Computed values

alpha-quartz SiO2 (P3221), interstitial F next to interstitial F by PBE0 (remark: the host may rearrange around F_i–F_i(0); F_i can rearrange into a lower defect) => binding energy (positive if they attract) (F_i(0) + F_i(0) → F_i–F_i(0)) 2.22 eV
monoclinic CsIn2TiI6 (No. 8) by r2SCAN+U+rVV10 => computed band gap 0.65 eV
Y2Ir5SnSi2 (P4/mbm) by r2SCAN => field gradient Vzz (Y) 4.49 ×10²¹ V/m², field gradient's asymmetry (Y) 0.15, field gradient Vzz (Sn) 3.19 ×10²¹ V/m², field gradient's asymmetry (Sn) 0.00, field gradient Vzz (Si) -1.58 ×10²¹ V/m²
V$_{2}$TaSn (#63), (001) biaxial strain, ε$_{∥}$ = -2.25%, ε$_{⊥}$ = 0 by revTPSS => computed band gap 0.00 eV
C$_{18}$H$_{20}$N$_{4}$O$_{4}$ (#1) by r2SCAN+rVV10 => distance to the next valence band 0.85 eV
La$_{4}$CuAu$_{2}$Sb$_{8}$ (#121) by r2SCAN+rVV10 => mean Bader basin volume (La) 22.6 Å³, mean Bader basin volume (Cu) 14.7 Å³, mean Bader basin volume (Au) 24.4 Å³, mean Bader basin volume (Sb) 31.6 Å³
KLiTlTaSe$_{4}$ (#23) by r2SCAN => energy of formation -1.07 eV/atom
V$_{2}$CoRh$_{9}$ (#123) by r2SCAN => states at the Fermi level per eV per atom of its element (V 3d) 0.61, states at the Fermi level per eV per atom of its element (Co 3d) 1.03, states at the Fermi level per eV per atom of its element (Rh 4d) 0.61
YScAl2N4 (C2/m) by mBJ (remark: doubtful) => mean electron mass 0.44 m_e
6H-barium ruthenium trioxide, (0001) facet, terminated by half a layer of Ru over 3 O by r2SCAN => outer atoms move out from slab middle (Ru) -0.60 Å
Cu2Mg(PO4)2 (P1), temperature: 300, mass of: Mg, mass: 63.5 by Boltzmann equation in the hybrid HSE06, with Mg's mass set to 63.5 => mean width of the phonons, as a share of their frequency, at 300 K by the Boltzmann equation in HSE06, with one element's mass changed 1.75 %, share of the lattice thermal conductivity that is tunnelling between modes at 300 K by the Boltzmann equation in HSE06, with one element's mass changed 3.94 %, share of the heat-carrying phonons' scattering that is by four-phonon collisions at 300 K by the Boltzmann equation in HSE06, with one element's mass changed 9.4 %, free path beyond which half of the heat is carried at 300 K by the Boltzmann equation in HSE06, with one element's mass changed 49.5 nm
Rb$_{6}$MgBr$_{8}$ (#225), (511) facet by r2SCAN => surface energy 0.17 J/m2
Au$_{7}$Bi$_{2}$ (#166) by r2SCAN => plasma frequency 2.49 eV, rms Fermi velocity 5.30 ×10⁵ m/s, resistivity times mean free path 44.0 ×10⁻¹⁶ Ω m², lowest plasma frequency 2.47 eV, highest plasma frequency 2.51 eV, resistivity times mean free path along best axis 42.9 ×10⁻¹⁶ Ω m²
Sr2N2Br (C2/c) by HSE06 => computed band gap 0.98 eV
Na$_{5}$CeO$_{4}$ (#12) by r2SCAN+U => daylight through a 10 nm film 84 %, width of hyperbolic range 1.07 eV, mean interband ε2 from 800 to 2500 nm 1.2
TaAgAl (Imma) by r2SCAN => lowest optical phonon at the zone centre (negative if imaginary) 50.85 cm⁻¹